Simulation summary

compound  symmetry  system  theory  remark  result
B2 CoAl  Pm-3m  -  DFT (r2SCAN)  -  Drude plasma energy ħΩ_p 4.28 eV; square root of the mean-square Fermi velocity 6.75 ×10⁵ m/s; resistivity–mean free path product (ρλ) 19.5 ×10⁻¹⁶ Ω m²
orthorhombic Zr3RhPt2In2Al  #38  -  DFT (r2SCAN)  -  compression modulus 148 GPa
triclinic C22H36CoN6O12  #2  -  r2SCAN+rVV10 shifted to the HSE06 gap  -  energy at which direct absorption first reaches 1 per micrometre 4.32 eV; calculated E_onset − Eg 0.37 eV; energy at which direct absorption first reaches 10 per micrometre 5.56 eV; 589 nm absorption coefficient due to k-conserving transitions 0.00 per μm; ideal solar cell efficiency for a 0.5 μm thick absorber with direct absorption only 0.0 %
Ni8ZnSi2  Immm  -  DFT (r2SCAN)  -  calculated band-gap energy 0.00 eV
trigonal MnGeTeO6  #163  -  hybrid DFT (HSE06)  -  largest unsigned sphere-projected magnetic moment among manganese sites 4.36 μ_B
orthorhombic Ca2Ni2Ga  #71  -  DFT (r2SCAN)  -  average QTAIM charge of Ca 1.29 e; average QTAIM charge of Ni -1.00 e; average QTAIM charge of Ga -0.58 e
orthorhombic Li4CuNBrCl  #44  -  hybrid DFT (HSE06)  -  calculated band-gap energy 2.51 eV
tetragonal In3Ga2Al2Sb7  #119  -  HISS  -  calculated Eg^dir 1.171 eV; orientationally averaged effective hole mass (harmonic average) 0.142 m_0; G_VRH 31.98 GPa; Young's modulus (Voigt–Reuss–Hill average) 80.32 GPa; second-order elastic constant C11 102.9 GPa; second-order elastic constant C12 21.39 GPa
SrIr2Zn2  I4/mmm  -  DFT (r2SCAN)  -  5d orbital population per Ir atom (occupied states) 8.5; occupied Ir 5d band center relative to the Fermi level -2.31 eV; 3d orbital population per Zn atom (occupied states) 10; occupied Zn 3d band center relative to the Fermi level -6.87 eV
tetragonal Ca2Pt4Zn3Al  #115  -  DFT (r2SCAN)  -  optical absorption per unit volume of a small spherical particle in water between 400 and 700 nm 23 μm²/μm³; optical absorption per unit volume of a small spherical particle in water between 700 and 1350 nm 4.4 μm²/μm³
triclinic HfZr3O8  #1  -  r2SCAN+D3(BJ)-ATM  doubtful  effective mass of electrons 1.98 m_0
La10In3Te3  P-62m  -  DFT (r2SCAN)  -  principal component of the electric field gradient at the indium site 4.52 ×10²¹ V/m²; (Vxx − Vyy)/Vzz at the In site 0.72; abs(CQ) for In 84.3 MHz; frequency of the uppermost In NQR line 13.4 MHz; principal component of the electric field gradient at the tellurium site 3.73 ×10²¹ V/m²; (Vxx − Vyy)/Vzz at the Te site 0.59
tetragonal tantalum monoarsenide  #109  -  DFT (r2SCAN)  -  atomic volume 17.3 Å³/atom
tetragonal Ag2Cu2O3  #141  -  hybrid DFT (HSE06)  with a line 92% as strong at 522 cm⁻¹  frequency ω of the mode with the highest IR intensity at the HSE06 level 495 cm⁻¹
LaAlTe2  Pm  -2.4% uniaxial strain along [001]  DFT-PBEsol  without LO-TO splitting  top zone-centre optical mode 288 cm⁻¹
tetragonal CaRhPd2B  #123  -  DFT (r2SCAN)  -  4d orbital population per Rh atom (occupied states) 8.5; occupied Rh 4d band center relative to the Fermi level -2.41 eV; 4d orbital population per Pd atom (occupied states) 9.3; occupied Pd 4d band center relative to the Fermi level -3.49 eV; 2p orbital population per B atom (occupied states) 2.5; occupied B 2p band center relative to the Fermi level -4.52 eV
Mn3I7Br  P3m1  -  r2SCAN+U+rVV10  -  D(EF) 0.78 per eV per atom
lead iodide (0001) [4H polytype]/titanium dioxide (112) (I4_1/amd) interface  -  -  r2SCAN+rVV10  -  W_sep 0.189 J/m^2; minimum interfacial distance 3.28 Å; interface dipole potential -0.232 eV
monoclinic Mg4Ag3Au2  #12  -  DFT (r2SCAN)  -  spectral width of the indefinite-permittivity range 0.00 eV; mean imaginary part of the interband dielectric function from 800 to 2500 nm 30
orthorhombic Nd3Pd6Sb5(011) surface  #59  -  DFT (r2SCAN)  -  work function 4.23 eV
monoclinic CuMg9O10  #12  -  r2SCAN+U  -  atomic volume 9.3 Å³/atom
rhombohedral K3Sc3SnS8  #166  calculated at 600 K  DFT (r2SCAN)  -  median mean free path (MFP) of heat-conducting phonons 11 nm; median speed of heat-carrying phonons 2.9 km s⁻¹; median phonon scattering time for heat-carrying modes 3.5 ps
rhombohedral Rb3Pa3UN8  #166  -  DFT (r2SCAN)  -  energy above the ground-state hull 27 meV atom⁻¹; E_coh per atom 5.73 eV/atom; density 7.24 g/cc; DFT+SOC formation energy -1.418 eV/atom
Ti3Al0.25In0.75C  #221  disordered solid solution  DFT (r2SCAN)  -  atomic volume 15.0 Å³/atom
monoclinic Ti5WC6  #12  -  DFT (r2SCAN)  -  rigidity modulus 215 GPa; Young modulus 515 GPa; Poisson coefficient 0.20; density 6.77 g/cc; bulk modulus −V(∂P/∂V) 286 GPa; AU 0.02
rhombohedral KIrS2  #160  uniaxial [0001] strain of +3%  PBEsol+SOC  -  lowest q = 0 optical phonon frequency ν_opt (minus sign if imaginary) 95.05 cm⁻¹
monoclinic HgCdTe2  #8  calculated at 300 K  r2SCAN+rVV10  -  phonon frequency below which 50% of the heat is carried 18 cm⁻¹; phonon frequency below which 90% of the heat is carried 72 cm⁻¹
C21H15BrN2S  P-1  -  r2SCAN+rVV10  -  abs(CQ) for Br 601 MHz; frequency of the uppermost Br NQR line 300 MHz
tetragonal Ca5Au2N4  #130  -  DFT (r2SCAN)  -  hole effective mass in the ab plane 16 m_0; hole effective mass along [001] 1.8 m_0
K2Li4BiAs  Pmm2  -  Hartree-Fock  -  atomic volume 28.6 Å³/atom
trigonal Sb3AlN3P  #156  at the lattice parameters of In3AlN3P  LAK  -  average DOS within approximately ±0.2 eV of the Fermi level 0.315 states/eV per atom
orthorhombic HfTa5  #65  -  DFT (r2SCAN)  -  spectral width of the indefinite-permittivity range 0.00 eV; mean imaginary part of the interband dielectric function from 800 to 2500 nm 32